Computed values

1. 1T-VSe2, N_{Se} defect, 1 in every 18 substituted: PBEsol+DMFT maximum dynamically screened moment of a d shell in the paramagnetic state 0.859 μ_B, maximum instantaneous local moment of a d shell 1.990 μ_B
2. Ca3WO6 (P21/c), La on Ca's site, site 4e at 0.23 0.06 0.74: DFT-HSE06 (remark: further charges may be stable) trap level Et − Ev (1+/0) 4.24 eV, donor ionization energy (1+/0) 0.50 eV
3. Li3ScBr4Cl2 (C2): DFT-r2SCAN n-type DOS effective mass 5.8 m_0, effective density of states in the conduction band at 300 K 3.5e+20 cm⁻³, energy separation to the next conduction band 0.01 eV, hole effective mass 2.0 m_0, hole DOS mass mdh 3.0 m_0, hole effective density of states (Nv) at 300 K 1.3e+20 cm⁻³
4. rubidium mercury sulfide Rb6HgS4 (P6_3mc): r2SCAN+rVV10 Rb-projected mean phonon frequency 76 cm⁻¹, Hg-projected mean phonon frequency 63 cm⁻¹, S-projected mean phonon frequency 171 cm⁻¹
5. R-3c AlF3(11-20) on Fm-3m Au(110): r2SCAN+rVV10 (remark: this method missed its lab check) out-of-plane electronic dielectric constant of the film 1.98
6. Cr(N2H5)2(SO4)2 (P-1): r2SCAN+rVV10 vibrational free energy F_vib at T = 50 K 196 meV per atom, vibrational free energy F_vib at T = 100 K 195 meV per atom, vibrational free energy F_vib at T = 200 K 189 meV per atom, vibrational free energy F_vib at T = 298 K 179 meV per atom, vibrational free energy F_vib at T = 600 K 127 meV per atom, vibrational free energy F_vib at T = 1000 K 19 meV per atom
7. Hf2FeIr intermetallic (Fm-3m): DFT-r2SCAN elastic constant C11 294 GPa, elastic constant C12 134 GPa, elastic constant C44 71.5 GPa
8. Zn2PtO4 (P4322): DFT-r2SCAN (remark: signs depend on the cell's orientation) piezoelectric matrix element e14 (stress-charge form) 0.02 C/m2